r2SCAN predicts that YPd2In3 in Immm has a cell volume V of 516.2 Å³ and a number of atoms in the cell of 24.
r2SCAN predicts that CoPtSi2 in P21 has a unit cell volume of 100.2 Å³ and a number of atoms in the cell of 8.
r2SCAN+rVV10 predicts that Rb3VS4 in I-43m has a cell volume of 487.0 Å³, a number of formula units Z of 2 and a volume per atom of 30.44 Å³.
MS-B86bl predicts that CaPbCdO2ICl in Cm has a unit-cell volume (Z = 2) of 345.9 Å³ and a volume per atom of 24.71 Å³.
PET-MAD-S 1.6 (machine-learned potential) gives WMo11 in Immm a unit cell volume (24 atoms) of 380.1 Å³ and a volume per atom of 15.84 Å³.
r2SCAN+rVV10 predicts that RbAsS6 in Pc has a volume of the unit cell of 444.2 Å³ and a number of formula units Z of 2.
r2SCAN gives CaH2 in P42/mnm a volume of the unit cell (Z = 2) of 94.35 Å³.
r2SCAN predicts that Sc3MgSi in Cmcm has a cell volume V of 440.4 Å³ and a number of atoms in the cell of 20.
r2SCAN predicts that NaCo2S2 in P-3m1 has a unit cell volume (5 atoms) of 84.45 Å³.
PET-OMAD-S (machine-learned potential) predicts that BAlNP in R3m has a cell volume (hexagonal axes, Z = 3) of 136.9 Å³.
PBEsol predicts that NaCl-type CsI has a cell volume (Z = 4) of 446.7 Å³ and a volume per atom of 55.84 Å³.
PBEsol gives K2AcBiSe4 in P2/m a cell volume V (8 atoms) of 253.7 Å³.
PBEsol gives BaTcN3 in Cmcm a unit cell volume of 315.6 Å³ and a number of formula units Z of 4.
HSE06 predicts that Ge5Se6 in C2/m has a cell volume (Z = 2) of 501.9 Å³.
PBEsol gives AgBiPI in R3m a unit-cell volume (hexagonal axes, 12 atoms) of 308.7 Å³ and a volume per atom of 25.73 Å³.
PBE gives KLaZr2O6 in Pmm2 a unit cell volume of 145.3 Å³ and a number of formula units Z of 1.